Simulation summary

Task: estimate the DFT (r2SCAN) result for BaSrAg2Se2F2 (P4mm).
Answer: rms displacement at 298 K (Ag, c) 0.143 Å, rms displacement at 298 K (Ag, perpendicular to c) 0.150 Å, rms displacement at 298 K (Ba, c) 0.106 Å, rms displacement at 298 K (Ba, perpendicular to c) 0.091 Å, rms displacement at 298 K (Sr, c) 0.107 Å and rms displacement at 298 K (Sr, perpendicular to c) 0.099 Å

Q: What does DFT (r2SCAN) give for La6IrO12 (R-3)?
A: The rms displacement at 298 K (La, c) is 0.071 Å, the rms displacement at 298 K (La, perpendicular to c) is 0.073 Å, the rms displacement at 298 K (Ir, c) is 0.058 Å, the rms displacement at 298 K (Ir, perpendicular to c) is 0.061 Å, the rms displacement at 298 K (O, c) is 0.087 Å and the rms displacement at 298 K (O, perpendicular to c) is 0.090 Å.

Q: What does r²SCAN+rVV10 give for GaSe (#12)?
A: The rms displacement at 298 K (Ga, a) is 0.121 Å, the rms displacement at 298 K (Ga, b) is 0.106 Å, the rms displacement at 298 K (Ga, c) is 0.116 Å, the rms displacement at 298 K (Se, a) is 0.119 Å, the rms displacement at 298 K (Se, b) is 0.100 Å and the rms displacement at 298 K (Se, c) is 0.112 Å.

Q: What does r²SCAN+U give for MgMn(SeO4)2 (I-4m2)?
A: The rms displacement at 298 K (O, c) is 0.103 Å and the rms displacement at 298 K (O, perpendicular to c) is 0.119 Å.

Task: estimate the DFT (r2SCAN) result for Ga7AlO12 (#2).
Answer: rms displacement at 298 K (Ga, a) 0.063 Å, rms displacement at 298 K (Ga, b) 0.063 Å, rms displacement at 298 K (Ga, c) 0.062 Å, rms displacement at 298 K (Al, a) 0.061 Å, rms displacement at 298 K (Al, b) 0.062 Å and rms displacement at 298 K (Al, c) 0.063 Å